When Ba₃SrAg (space group #8) is calculated with DFT-r2SCAN, the minimum Sr–Ag interatomic distance is 3.37 Å and the minimum Ba–Ag interatomic distance is 3.45 Å.
When substitutional O on the Sb site in SrMgSbF (space group #129) is calculated with DD-RSH-CAM, the E(+/0) - E_VBM is 1.96 eV and the donor ionization energy (+/0) is 0.02 eV.
When RbAgS (space group #63) is calculated with r2SCAN+rVV10, the average electron effective mass is 0.57 m₀.
We ran r2SCAN+rVV10 on Sb₂Se₃(100) on a ScAuSn(110) substrate and found that its work of separation is 1.31 J m⁻², its minimum atom–atom distance between film and substrate is 2.63 Å and its interfacial dipole is 0.24 eV.
We ran r2SCAN+rVV10 on Sr₄PtAsO (space group #107) and found that its g(E_F) is 0.34 per eV per atom.
We ran DFT-PBEsol on Co₃PtPd (space group #160) (spins alternating (11-20) planes) and found that its density of states within about 0.4 eV of the Fermi energy is 1.911 states/eV per atom and its highest spin magnetic moment among all atomic sites is 1.576 Bohr magnetons.
We ran PBE0 on a pair made of substitutional Al on the Ge site and substitutional Al on the Ge site in alpha-quartz GeO₂ and found that its pairing energy (energy released on pairing) for Al_Ge[-] + Al_Ge[0] → (Al_Ge–Al_Ge)[-] is 0.59 eV and its pairing energy (energy released on pairing) for Al_Ge[-] + Al_Ge[-] → (Al_Ge–Al_Ge)[2-] is -1.05 eV.
We ran r2SCAN with spin–orbit coupling on conduction-band electrons in Ca₆ZrO₈ (space group #225) and found that its peak relaxation-time-normalized power factor at 300 K is 12 ×10¹⁰ W/(m K² s), its peak relaxation-time-normalized power factor at 600 K is 33 ×10¹⁰ W/(m K² s) and its peak relaxation-time-normalized power factor at 900 K is 58 ×10¹⁰ W/(m K² s).
When Y₆BiAs₂P₃ (space group #12) is calculated with DFT-r2SCAN, the elastic stiffness constant C11 is 176 GPa, the elastic stiffness constant C12 is 30.9 GPa, the elastic stiffness constant C13 is 32.5 GPa, the elastic stiffness constant C22 is 146 GPa, the elastic stiffness constant C23 is 63.7 GPa and the elastic stiffness constant C33 is 147 GPa.
We ran DFT-r2SCAN on a (101)-oriented surface of Na₂Ti₂Sb₂O (space group #139) (top layer TiO, then Na) and found that its electron work function is 2.54 eV.
We ran DFT-r2SCAN on VCoGa (space group #194) and found that its minimum Co–Ga interatomic distance is 2.39 Å and its d_NN(V–V) is 2.46 Å.
When Y2RhSe (space group Cmcm) is calculated with DFT-r2SCAN (remark: metallic, and in good metals electrons carry most of the heat), the K/μ is 2.29, the longitudinal wave velocity is 4.57 km s⁻¹, the transverse acoustic velocity is 2.40 km s⁻¹, the average sound velocity is 2.68 km s⁻¹, the Debye temperature is 281 K and the minimum phonon thermal conductivity is 0.65 W m⁻¹ K⁻¹.
We ran DFT-HSE06 on Gd6As2PSb3 (space group C2/m) and found that its ΔH_f is -1.50 eV per atom.
We ran DFT-r2SCAN on ordered Cu₂In₀.₅Ga₀.₅ (space group #216) and found that its plasma frequency is 6.53 eV, its RMS Fermi velocity is 9.86 ×10⁵ m/s and its ρ·λ is 11.9 ×10⁻¹⁶ Ω m².
When holes in chalcopyrite AgInSe₂ (space group #122) is calculated with HSE06 with spin–orbit coupling, the peak τ-scaled power factor σS²/τ at 300 K under the constraint abs(S) ≥ 100 μV K⁻¹ is 6.0 ×10¹⁰ W/(m K² s) and the peak τ-scaled power factor σS²/τ at 600 K under the constraint abs(S) ≥ 100 μV K⁻¹ is 25 ×10¹⁰ W/(m K² s).
When the (001) surface of CaPtP (space group Pmc21) (ending in half a plane of Ca over Ca and P and, on the other side, ending in half a plane of Ca over Pt) is calculated with DFT-r2SCAN, the averaged surface energy E_surf is 1.40 J m⁻² and the mean direction-averaged surface stress (tensile positive) is 0.7 N/m.
We ran r2SCAN+rVV10 on antimony-121 Mössbauer spectra of Ba₈SrSb₆ (space group #148) and found that its δ_IS (Sb, rel. to InSb) is 1.10 mm/s, its electric quadrupole interaction parameter eQV_zz for antimony is -1.23 mm/s, its EFG V_zz (Sb) is 2.80 ×10²¹ V/m² and its quadrupole asymmetry parameter for antimony is 0.23.
When Ca₂RhIr₃Si₄ (space group #115) is calculated with DFT-r2SCAN, the calculated fundamental gap including spin–orbit effects is 0.00 eV.
We ran r2SCAN with spin–orbit coupling on holes in Cd₂P₂O₇ (space group #2) and found that its 600 K Seebeck coefficient when doped to 1e+18 carriers per cubic centimeter is 754 uV/K, its 600 K Seebeck coefficient when doped to 1e+19 carriers per cubic centimeter is 555 uV/K, its 600 K Seebeck coefficient when doped to 1e+20 carriers per cubic centimeter is 358 uV/K and its 600 K Seebeck coefficient when doped to 1e+21 carriers per cubic centimeter is 171 uV/K.
We ran DFT-r2SCAN on CaAu3Si2 (space group C2/m) and found that its real part of the relative permittivity at 633 nm is -5.4 and its imaginary part of the dielectric constant at a wavelength of 633 nm is 15.
When MoN(101̄0) on a BeS(110) substrate is calculated with r2SCAN+rVV10, the minimum atom–atom distance between film and substrate is 1.60 Å.
When NaFeGe2O6 (space group C2/c) is calculated with r2SCAN+U, the rms atomic displacement of sodium per Cartesian direction at 298 K is 0.120 Å, the rms atomic displacement of iron per Cartesian direction at 298 K is 0.071 Å, the rms atomic displacement of germanium per Cartesian direction at 298 K is 0.069 Å and the rms atomic displacement of oxygen per Cartesian direction at 298 K is 0.094 Å.
We ran r2SCAN+rVV10 on bilayer CrSbS₄ and found that its normal stiffness K_n is 49.0 GPa/nm, its interfacial shear stiffness is 17.7 GPa/nm and its interlayer gap between outermost atomic planes is 2.931 Å.
We ran PET-OMat-S (machine-learned potential) on In3Ga4SbAs6 (space group Cm) (remark: without LO-TO splitting) and found that its ω_max(Γ) is 238 cm⁻¹.